At the hybrid DFT (HSE06) level, interstitial Mg in MgCN2 [R-3m] shows a (2+/+) level relative to the valence band maximum of 2.31 eV and a (2+/+) level's depth below the conduction band minimum of 2.78 eV.

At the DFT (r2SCAN) level, Sn2ZrBa3O9 [P-3m1, No. 164] shows an average atomic basin volume of barium from Bader analysis of 21.9 Å³, an average atomic basin volume of zirconium from Bader analysis of 9.8 Å³, an average atomic basin volume of tin from Bader analysis of 9.6 Å³ and an average atomic basin volume of oxygen from Bader analysis of 13.4 Å³.